Computed values

At the SevenNet-l3i5 (machine-learned potential) level, PtSr2 in R-3m, No. 166 (remark: without LO-TO splitting) shows a top optical phonon of 102 cm-1.
According to r2SCAN, ZnCaSi3O8 in P-1, No. 2 (remark: without LO-TO splitting) has a top optical phonon of 1166 cm-1.
At the r2SCAN level, HfTi3O8 in P-1 (remark: without LO-TO splitting) shows a top optical phonon of 816 cm-1.
According to r2SCAN, Zn2Sb2O7 in C2/c, No. 15 (remark: without LO-TO splitting) has a top optical phonon of 930 cm-1.
According to WC, HgBr3 in C2, No. 5 (remark: doubtful: it relaxed to a cell whose proportions differ from the given one's by over 8%; without LO-TO splitting) has a top optical phonon of 196 cm-1.
At the PET-OMAD-S (machine-learned potential) level, ZnRu3V2 in P4/mmm, No. 123 (-1.6% strain applied along the [001] axis) (remark: without LO-TO splitting) shows a top optical phonon of 321 cm-1.
At the r2SCAN+rVV10 level, TaSr3P3O in Pnma, No. 62 (remark: without LO-TO splitting) shows a top optical phonon of 676 cm-1.
According to PBEsol, CuCa2Si in Amm2, No. 38 (remark: without LO-TO splitting) has a top optical phonon of 343 cm-1.